crystal	space group	method	result
Ag₂InTe₄Tl	I-4	r2SCAN+rVV10	V_zz(Tl) -0.87 ×10²¹ V/m²; η_Q(Tl) 0.00; V_zz(In) 0.29 ×10²¹ V/m²; η_Q(In) 0.00; In quadrupolar coupling magnitude 5.38 MHz; highest ν_NQR(In) 0.897 MHz
NiFe2Se4	C2/m	r2SCAN	V_zz(Ni) 1.00 ×10²¹ V/m²; η_Q(Ni) 0.57; Ni quadrupolar coupling magnitude 3.93 MHz; highest ν_NQR(Ni) 2.07 MHz; V_zz(Fe) -4.14 ×10²¹ V/m²; η_Q(Fe) 0.19
HfPd3Zn2	P-3m1	r2SCAN	V_zz(Hf) -2.01 ×10²¹ V/m²; η_Q(Hf) 0.00; Hf quadrupolar coupling magnitude 164 MHz; highest ν_NQR(Hf) 35.1 MHz
F₁₂MnP₂	P-1	r2SCAN+U+rVV10	V_zz(Mn) 0.96 ×10²¹ V/m²; η_Q(Mn) 0.93; Mn quadrupolar coupling magnitude 7.66 MHz; highest ν_NQR(Mn) 2.05 MHz; V_zz(P) 1.17 ×10²¹ V/m²; η_Q(P) 0.23
CaHf₄O₁₂Sr₃	Pm	r2SCAN	V_zz(Ca) -2.69 ×10²¹ V/m²; η_Q(Ca) 0.02; Ca quadrupolar coupling magnitude 2.65 MHz; highest ν_NQR(Ca) 0.568 MHz
FeGaPd₆	P4/mmm	r2SCAN	V_zz(Fe) 0.73 ×10²¹ V/m²; η_Q(Fe) 0.00; V_zz(Ga) -0.13 ×10²¹ V/m²; η_Q(Ga) 0.00; Ga quadrupolar coupling magnitude 0.533 MHz; highest ν_NQR(Ga) 0.266 MHz
CrS₆Ti₂	C2/m	r2SCAN+rVV10	V_zz(Cr) -3.15 ×10²¹ V/m²; η_Q(Cr) 0.89; Cr quadrupolar coupling magnitude 11.4 MHz; highest ν_NQR(Cr) 6.43 MHz; V_zz(Ti) -2.24 ×10²¹ V/m²; η_Q(Ti) 0.13
AgCl₅CsZn	C2/c	r2SCAN+rVV10	V_zz(Zn) -3.59 ×10²¹ V/m²; η_Q(Zn) 0.72; Zn quadrupolar coupling magnitude 10.6 MHz; highest ν_NQR(Zn) 2.93 MHz
Ti5C4O	R-3m	r2SCAN	V_zz(O) -0.79 ×10²¹ V/m²; η_Q(O) 0.00; O quadrupolar coupling magnitude 0.490 MHz; highest ν_NQR(O) 0.147 MHz
Ac₂RaS₅Zn	I4/mcm	r2SCAN+rVV10	V_zz(Ra) -9.41 ×10²¹ V/m²; η_Q(Ra) 0.00; V_zz(Zn) -2.56 ×10²¹ V/m²; η_Q(Zn) 0.00; Zn quadrupolar coupling magnitude 7.56 MHz; highest ν_NQR(Zn) 2.27 MHz
CdGeSe₄Sr	Ama2	r2SCAN+rVV10	V_zz(Sr) -2.91 ×10²¹ V/m²; η_Q(Sr) 0.86; Sr quadrupolar coupling magnitude 21.4 MHz; highest ν_NQR(Sr) 3.35 MHz; V_zz(Cd) -9.55 ×10²¹ V/m²; η_Q(Cd) 0.39
CrF₆Tc	C2/m	r2SCAN+U	V_zz(Cr) -1.15 ×10²¹ V/m²; η_Q(Cr) 0.31; Cr quadrupolar coupling magnitude 4.17 MHz; highest ν_NQR(Cr) 2.12 MHz; V_zz(Tc) 17.7 ×10²¹ V/m²; η_Q(Tc) 0.13
Ca₂Ge₂Pd₅	P4/mmm	r2SCAN	V_zz(Ge) 4.23 ×10²¹ V/m²; η_Q(Ge) 0.00; Ge quadrupolar coupling magnitude 20.0 MHz; highest ν_NQR(Ge) 3.34 MHz
PdAs2O6	Pmna	r2SCAN	V_zz(As) -13.6 ×10²¹ V/m²; η_Q(As) 0.81; As quadrupolar coupling magnitude 102 MHz; highest ν_NQR(As) 56.3 MHz
As₄Hf₂NiPd₃Zr	Pm	r2SCAN	V_zz(Zr) -2.60 ×10²¹ V/m²; η_Q(Zr) 0.22; Zr quadrupolar coupling magnitude 11.1 MHz; highest ν_NQR(Zr) 3.29 MHz; V_zz(Ni) -1.21 ×10²¹ V/m²; η_Q(Ni) 0.46
ScPd2	Pnma	r2SCAN	V_zz(Sc) 1.34 ×10²¹ V/m²; η_Q(Sc) 0.97; Sc quadrupolar coupling magnitude 7.14 MHz; highest ν_NQR(Sc) 1.37 MHz
BS₃Tl	P2₁/c	r2SCAN	V_zz(Tl) 9.12 ×10²¹ V/m²; η_Q(Tl) 0.96; V_zz(B) -0.33 ×10²¹ V/m²; η_Q(B) 0.36; B quadrupolar coupling magnitude 0.324 MHz; highest ν_NQR(B) 0.165 MHz
ClO₄PbTc	Pmn2₁	r2SCAN	V_zz(Cl) -3.88 ×10²¹ V/m²; η_Q(Cl) 0.87; Cl quadrupolar coupling magnitude 7.67 MHz; highest ν_NQR(Cl) 4.29 MHz
AlIr₄Mn₃	Pmmm	r2SCAN	V_zz(Al) -0.79 ×10²¹ V/m²; η_Q(Al) 0.02; Al quadrupolar coupling magnitude 2.79 MHz; highest ν_NQR(Al) 0.838 MHz
pyrite-type platinum dibismuthide	Pa-3	r2SCAN+rVV10	V_zz(Bi) 8.73 ×10²¹ V/m²; η_Q(Bi) 0.00; Bi quadrupolar coupling magnitude 89.1 MHz; highest ν_NQR(Bi) 14.8 MHz
h-zirconium ruthenium phosphide	-	r2SCAN	V_zz(Zr) -4.12 ×10²¹ V/m²; η_Q(Zr) 0.59; Zr quadrupolar coupling magnitude 17.5 MHz; highest ν_NQR(Zr) 4.97 MHz; V_zz(Ru) -3.73 ×10²¹ V/m²; η_Q(Ru) 0.63
Al₂PZr₆	P-62m	r2SCAN	V_zz(Al) 2.75 ×10²¹ V/m²; η_Q(Al) 0.00; Al quadrupolar coupling magnitude 9.74 MHz; highest ν_NQR(Al) 2.92 MHz; V_zz(P) -2.31 ×10²¹ V/m²; η_Q(P) 0.00
Ca₃EuPt₂Si₆	P6/mmm	r2SCAN	V_zz(Si) -2.39 ×10²¹ V/m²
CuRh₂Sr₃	R-3c	r2SCAN	V_zz(Cu) -3.22 ×10²¹ V/m²; η_Q(Cu) 0.00; Cu quadrupolar coupling magnitude 17.1 MHz; highest ν_NQR(Cu) 8.56 MHz
Ca₂GePt₃	R-3m	r2SCAN	V_zz(Ca) -0.28 ×10²¹ V/m²; η_Q(Ca) 0.00; Ca quadrupolar coupling magnitude 0.273 MHz; highest ν_NQR(Ca) 0.059 MHz; η_Q(Ge) 0.00
Fe(H₂PO₄)₂·2H₂O	P2₁/c	r2SCAN+U+rVV10	V_zz(Fe) 19.4 ×10²¹ V/m²; η_Q(Fe) 0.14; V_zz(P) 3.19 ×10²¹ V/m²; η_Q(P) 0.93
MgNSnY₂	P4/mmm	r2SCAN	V_zz(Y) -15.7 ×10²¹ V/m²; η_Q(Y) 0.20; V_zz(Mg) -2.95 ×10²¹ V/m²; η_Q(Mg) 0.00; Mg quadrupolar coupling magnitude 14.2 MHz; highest ν_NQR(Mg) 4.26 MHz
Mg₅Ni	Pmma	r2SCAN	V_zz(Ni) 0.28 ×10²¹ V/m²; η_Q(Ni) 0.06; Ni quadrupolar coupling magnitude 1.08 MHz; highest ν_NQR(Ni) 0.542 MHz
Ge₂LuMn₂	I4/mmm	r2SCAN	V_zz(Lu) -5.54 ×10²¹ V/m²; η_Q(Lu) 0.45; Lu quadrupolar coupling magnitude 468 MHz; highest ν_NQR(Lu) 98.1 MHz; V_zz(Mn) 0.93 ×10²¹ V/m²; η_Q(Mn) 0.98
Co₃Ga₂Mo	P4/mmm	r2SCAN	V_zz(Mo) 4.46 ×10²¹ V/m²; η_Q(Mo) 0.00; Mo quadrupolar coupling magnitude 2.37 MHz; highest ν_NQR(Mo) 0.712 MHz; V_zz(Ga) -1.56 ×10²¹ V/m²; η_Q(Ga) 0.00
Fe3(O2)4(PO4)2	P-1	r2SCAN+U+rVV10	V_zz(P) -3.01 ×10²¹ V/m²; η_Q(P) 0.81
Au₂K₂Te₄Th	C2/m	r2SCAN+rVV10	V_zz(K) -0.21 ×10²¹ V/m²; η_Q(K) 0.41; K quadrupolar coupling magnitude 0.303 MHz; highest ν_NQR(K) 0.156 MHz; V_zz(Th) 13.5 ×10²¹ V/m²; η_Q(Th) 0.52